Computed values

Li₃BiS₄ (space group I4̄2m)
functional: PBEsol
remark: doubtful
CBM effective mass: 0.68 m_0

Hf₂VFeAl₂ (space group Amm2)
functional: r2SCAN
plasma frequency ω_p: 2.05 eV
RMS Fermi velocity: 2.00 ×10⁵ m/s
λ × ρ_0: 26.1 ×10⁻¹⁶ Ω m²
minimum plasma frequency: 1.91 eV
ω_p,max: 2.15 eV
ρ × λ (best axis): 24.3 ×10⁻¹⁶ Ω m²

carlfriesite (CaTe₃O₈), Cl incorporated on the O sublattice, 8f (0.1, 0.24, 0.12), growth conditions giving the lowest defect formation energy
functional: r²SCAN with HSE06 band edges
ΔE_f(q = +1) with the Fermi energy at the VBM: 0.08 eV
ΔE_f(q = 0) with the Fermi energy at the VBM: 2.75 eV
ΔE_f(q = -1) with the Fermi energy at the VBM: 5.01 eV

Mg₂RhGa₃ (space group P6₃/mmc)
functional: r2SCAN
remark: metallic, and in good metals electrons carry most of the heat
B/G: 2.27
longitudinal wave speed c_L: 5.08 km s⁻¹
transverse elastic wave velocity v_t: 2.68 km s⁻¹
Debye-averaged speed of sound: 2.99 km s⁻¹
Θ_D: 351 K
minimum lattice thermal conductivity: 0.90 W m⁻¹ K⁻¹

HfTi₇C₂N₂ (space group Pmm2), Si incorporated on the C sublattice (site 2 of 2), 1 in every 8 substituted
functional: PBEsol
substitutional energy: 2.7 eV

BaMn₂(PO₄)₂ (space group R3̄)
functional: r²SCAN+U
P–O nearest-neighbor distance: 1.51 Å
Mn–O nearest-neighbor distance: 2.14 Å
Ba–O nearest-neighbor distance: 2.92 Å

YAlN2 (space group P3m1), -1.5% biaxial strain in the (10-10) plane
functional: r2SCAN
E_strain: 4.628 meV/atom
mean in-plane stress σ_∥ (positive = tensile): -3.345 GPa

CeAgNSe (space group P4/nmm)
functional: r2SCAN
conduction-band density-of-states effective mass: 16 m_0
effective density of states for electrons at T = 300 K: 1.6e+21 per cm³
ΔE to next CB: 0.00 eV
hole effective mass m_p*: 0.54 m_0
hole DOS mass m_dh: 1.0 m_0
N_v at 300 K: 2.5e+19 per cm³

MnRh₂Zn₆ (space group C2/m)
functional: r2SCAN
average Mn Bader charge: 0.70 e
average Rh Bader charge: -0.76 e
average Zn Bader charge: 0.14 e

RbFe(SeO₄)₂ (space group P321)
functional: r²SCAN+U
heat of formation: -1.2 eV atom⁻¹

ZnGaAlTeSe₃ (space group P1)
functional: r²SCAN and r²SCAN+rVV10
remark: signs depend on the cell's orientation
linear electro-optic coefficient r13: 0.14 pm/V
linear electro-optic coefficient r33: -0.13 pm/V
linear electro-optic coefficient r61: -0.04 pm/V
linear electro-optic coefficient r32: 0.03 pm/V
linear electro-optic coefficient r43: -0.01 pm/V
linear electro-optic coefficient r12: -0.01 pm/V

Mg₂VBr₆ (space group P3̄1m)
functional: HSE06
computed electronic band gap: 4.4 eV